Simulation summary

Ge2NPO in Cc / PET-OMat-S (machine-learned potential) / cell volume: 341.4 Å³ / number of atoms in the cell: 20
AgNb3 in Pm-3m / DFT-PBEsol / cell volume: 69.12 Å³ / number of formula units Z: 1
V2CuO6 in P-1 / HSEsol / cell volume: 112.5 Å³ / number of atoms in the cell: 9
Sn4AuPt3Sr2 in P-4m2 / DFT-PBEsol / cell volume: 231.1 Å³ / number of formula units Z: 1
Y2RuSi3 in P6/mmm / r2SCAN+rVV10 / cell volume (Z = 2): 227.3 Å³ / volume per atom: 18.94 Å³
GaF3 in R-3c / PET-MAD-S 1.6 (machine-learned potential) / cell volume (hexagonal axes): 274.7 Å³ / number of formula units Z: 6 / volume per atom: 11.44 Å³
VLaO3 in C2/c / r2SCAN+U+rVV10 / cell volume: 239.6 Å³ / number of formula units Z: 4
Ga2Au3Ba in Cmcm / DFT (r2SCAN) / cell volume: 528.7 Å³ / number of atoms in the cell: 24 / volume per atom: 22.03 Å³
LaGa2 in Fd-3m / mBEEF / cell volume: 495.5 Å³ / number of atoms in the cell: 24
NiPtSi2 in Pmn2_1 / MACE-MPA-0 (machine-learned potential) / cell volume: 110.4 Å³ / number of atoms in the cell: 8 / volume per atom: 13.80 Å³
Al2GaP3 in P3m1 / DFT (LDA) / cell volume (Z = 1): 119.4 Å³ / volume per atom: 19.89 Å³
Mg2BN2I in C2/c / MACE-MPA-0 (machine-learned potential) / cell volume: 413.7 Å³ / number of atoms in the cell: 24
Cd2Y in P6/mmm / DFT (LDA) / cell volume (Z = 1): 67.83 Å³
Cd2In3ScO8 in R-3m / MACE-MPA-0 (machine-learned potential) / cell volume (hexagonal axes, 42 atoms): 597.0 Å³
AlN in Fm-3m / PW91 / cell volume: 67.59 Å³ / number of formula units Z: 4
ilmenite TiCdO3 / hybrid DFT (HSE06) / cell volume (hexagonal axes, 30 atoms): 355.5 Å³
C14H12BClN2O2 in C2/m / r2SCAN+rVV10 / cell volume (Z = 4): 1283 Å³
K2PtCl6-type Rb2TeCl6 / r2SCANh / cell volume (36 atoms): 1093 Å³
GaCrO3 in Pnma / r2SCAN+U / cell volume: 190.8 Å³ / number of formula units Z: 4
Sn3SSe2 in Cmmm / PET-MAD-S 1.6 (machine-learned potential) / cell volume: 637.2 Å³ / number of atoms in the cell: 24 / volume per atom: 26.55 Å³
Ni4PtCo2Fe in Pmmm / EAM (force field) / cell volume (Z = 1): 90.29 Å³ / volume per atom: 11.29 Å³
Pb4CdZnSr4O2S12 in P-4 / DFT-PBEsol / cell volume: 611.4 Å³ / number of formula units Z: 1
ordered InP0.75As0.25 in Amm2 / r2SCAN+rVV10 / cell volume (16 atoms): 418.0 Å³
PbCdSi2O7 in C2 / MACE-MPA-0 (machine-learned potential) / cell volume: 288.2 Å³ / number of atoms in the cell: 22 / volume per atom: 13.10 Å³
TiFeCo4Si2 in I41/amd / DFT (r2SCAN) / cell volume: 362.6 Å³ / number of atoms in the cell: 32
Al3ZnNb2 in R-3m / N12 / cell volume (hexagonal axes, 18 atoms): 270.2 Å³
Cr2NbSe6 in C2/m / r2SCAN+rVV10 / cell volume: 382.4 Å³ / number of atoms in the cell: 18
InY3N in Pm-3m / DFT (LDA) / cell volume (5 atoms): 104.6 Å³
Ag2Cr3NbO8 in R-3m / PBE+U / cell volume (hexagonal axes): 526.3 Å³ / number of atoms in the cell: 42
calciborite (CaB2O4) in Pccn / DFT (r2SCAN) / cell volume: 579.0 Å³ / number of formula units Z: 8
BaAg3Sn in I4mm / DFT (r2SCAN) / cell volume (10 atoms): 261.3 Å³ / volume per atom: 26.13 Å³
GaRuO4 in P21/c / hybrid DFT (HSE06) / cell volume (Z = 2): 123.2 Å³